crystal, space group, theory, result
tetragonal Ag₂Zn, I4/mmm, DFT (r2SCAN), conventional cell volume (Z = 2) 96.78 Å³; volume per atom 16.13 Å³
tetragonal SZO (SrZrO₃), P4mm, PET-OMat-S (machine-learned potential), conventional cell volume 73.15 Å³; number of formula units Z 1
rhombohedral Ta₂V₂C₃, R3m, hybrid DFT (HSE06), conventional cell volume (hexagonal axes) 229.5 Å³; number of formula units Z 3
Hg2Cd3SeS4, I-4m2, r2SCAN+rVV10, conventional cell volume 518.0 Å³; number of formula units Z 2